| Crystal | Space group | Theory | Result |
|---|---|---|---|
| monoclinic AlGa2InO6 | Cm, monoclinic | DFT (PBEsol) | unit-cell volume 219.8 Å³; number of formula units Z 2; volume per atom 10.99 Å³ |
| tetragonal Ba4O5Sr | I4/m, tetragonal | HSE06 hybrid DFT | unit cell volume (20 atoms) 406.9 Å³ |
| monoclinic Cl5Eu2 | C2/c, monoclinic | r²SCAN+rVV10 | cell volume 698.9 Å³; number of atoms in the cell 28; volume per atom 24.96 Å³ |
| PbZrF6 | P-6 | HSE06 hybrid DFT | unit cell volume 119.3 Å³; number of atoms in the cell 8 |
| LiDyS2 | R-3m | DFT (PBEsol) | volume of the conventional unit cell (hexagonal axes) 235.3 Å³; number of atoms in the cell 12 |
| hexagonal AlMoNSi | P63mc, hexagonal | MACE-MPA-0 (machine-learned potential) | volume of the unit cell 95.98 Å³; number of formula units Z 2; volume per atom 12.00 Å³ |
| tetragonal OSc3Sn | P4/mbm, tetragonal | r²SCAN+rVV10 | cell volume V (10 atoms) 174.9 Å³ |
| rhombohedral Co7O12 | R-3, rhombohedral | r²SCAN+rVV10 | cell volume V (hexagonal axes) 490.2 Å³; number of formula units Z 3; volume per atom 8.600 Å³ |
| Ga2Si2O7 | C2/m | SevenNet-0 (machine-learned potential) | volume of the unit cell 237.2 Å³; number of formula units Z 2 |
| tetragonal In2MgTe4 | P-42m, tetragonal | r2SCAN meta-GGA | volume of the unit cell (Z = 1) 252.5 Å³ |
| orthorhombic HfNbTa | Imma, orthorhombic | r2SCAN meta-GGA | volume of the conventional unit cell (12 atoms) 237.8 Å³ |
| tetragonal CoNi2Sb | P4/mmm, tetragonal | r2SCAN meta-GGA | unit cell volume 50.84 Å³; number of formula units Z 1 |
| NbHfSi2 | Pmmn | PET-OMAD-S (machine-learned potential) | cell volume V (8 atoms) 131.1 Å³ |
| Al4Ga2PNAs4 | C222 | DFT (PBE) | unit-cell volume 487.6 Å³; number of formula units Z 2; volume per atom 20.32 Å³ |
| rhombohedral Ga2H6Ra | R3m, rhombohedral | PET-MAD-S 1.6 (machine-learned potential) | unit cell volume (hexagonal axes, Z = 3) 474.4 Å³ |
| orthorhombic RhRu | Pmma, orthorhombic | r²SCAN+rVV10 | cell volume 54.20 Å³; number of atoms in the cell 4; volume per atom 13.55 Å³ |
| Ca3Zn2Ga | P4/mmm | HSE06 hybrid DFT | volume of the conventional unit cell (6 atoms) 151.9 Å³; volume per atom 25.31 Å³ |
| rhombohedral GaP2Sb | R3m, rhombohedral | r2SCAN meta-GGA | cell volume V (hexagonal axes) 321.7 Å³; number of formula units Z 3; volume per atom 26.81 Å³ |
| orthorhombic BGa2N3 | Imm2, orthorhombic | DFT (PBEsol) | volume of the conventional unit cell (Z = 2) 111.5 Å³; volume per atom 9.292 Å³ |
| cubic CdTe | - | LAK | unit cell volume (Z = 4) 300.4 Å³; volume per atom 37.56 Å³ |
| cubic CdMgPdZr | F-43m, cubic | MS-B86bl | cell volume V (Z = 4) 302.5 Å³; volume per atom 18.91 Å³ |
| monoclinic Cl11Mn4Na2 | C2/m, monoclinic | r²SCAN+U | unit cell volume (Z = 2) 812.3 Å³ |
| orthorhombic Al3InSb4 | Amm2, orthorhombic | PET-OMat-S+D3(BJ) (machine-learned potential) | conventional cell volume (16 atoms) 488.0 Å³ |
| WMo3S7Te | Pm | r²SCAN+rVV10 | unit cell volume (12 atoms) 229.0 Å³ |
| tetragonal In2La4O | I4/mmm, tetragonal | SevenNet-0 (machine-learned potential) | cell volume (14 atoms) 424.8 Å³; volume per atom 30.34 Å³ |
| orthorhombic AlAs2In3Sb2 | Fmm2, orthorhombic | PET-OMAD-S+D3(BJ) (machine-learned potential) | volume of the unit cell 923.3 Å³; number of formula units Z 4 |
| tetragonal GeHfS | P4/nmm, tetragonal | r2SCAN meta-GGA | unit-cell volume 104.2 Å³; number of atoms in the cell 6; volume per atom 17.37 Å³ |
| orthorhombic AlFeTa | Cmcm, orthorhombic | r2SCAN meta-GGA | volume of the conventional unit cell 344.4 Å³; number of atoms in the cell 24 |
| RbCdAsBr3Cl3 | P1 | DFT (PBEsol) | unit-cell volume (9 atoms) 295.5 Å³ |
| MgBe2H6 | C2 | HSE06 hybrid DFT | unit cell volume (18 atoms) 168.8 Å³ |
| hexagonal CoO5Sr3 | P63, hexagonal | r2SCAN meta-GGA | volume of the conventional unit cell (18 atoms) 279.5 Å³ |
| monoclinic O3ScSi | C2/c, monoclinic | r2SCAN meta-GGA | conventional cell volume (40 atoms) 469.6 Å³ |